* Na on Ga2AsP(110): r2SCAN with HSE06 band edges (remark: this method failed a lab check: a barrier's change between two contacts on one III–V crystal; this method failed a lab check: a barrier's change between two nitrides or other such compounds on Si or Ge) Schottky barrier height for electrons 0.982 eV, Schottky barrier height for holes 0.826 eV
* W(110)/TeO2(101): r2SCAN+rVV10 with HSE06 band edges Schottky barrier height for electrons 1.84 eV
* Ir2P on top of AlP(001): r2SCAN with HSE06 band edges (remark: this method failed its lab check) Schottky barrier height for electrons 0.30 eV, Schottky barrier height for holes 1.96 eV
* Fm-3m Cu(111) on I-42d CuBS2(103): r2SCAN+rVV10 with HSE06 band edges (remark: this method failed a lab check: a barrier's change between two metals on one substrate) Schottky barrier height for electrons 1.10 eV, Schottky barrier height for holes 1.64 eV